Simulation summary

| compound | symmetry | method | result |
|---|---|---|---|
| Ca2TaN3 | C2/m | DFT-PBEsol | unit cell volume 302.6 Å³; number of atoms in the cell 24 |
| LiGaSTe | Cc | vdW-DF3-opt1 | cell volume (Z = 4) 387.1 Å³ |
| cubic CoPd | Pm3̄m | DFT (r2SCAN) | unit-cell volume 27.52 Å³; number of formula units Z 1 |
| Ti4MoCo3 | P4/mmm | r2SCAN+rVV10 | cell volume 107.9 Å³; number of formula units Z 1 |
| NbMo3Se8 | Pmm2 | PBE+D3(BJ) | unit cell volume (12 atoms) 238.8 Å³; volume per atom 19.90 Å³ |
| triclinic Mg₃W₄O₁₆ | P1̄ | r2SCAN+U | volume of the conventional unit cell 544.6 Å³; number of formula units Z 2; volume per atom 11.84 Å³ |
| CaAl2Si2-type BaCd₂As₂ | - | DFT (r2SCAN) | conventional cell volume (Z = 1) 138.5 Å³ |
| trigonal Sn₃SeS₅ | P3m1 | rVV10 | unit cell volume (9 atoms) 217.3 Å³ |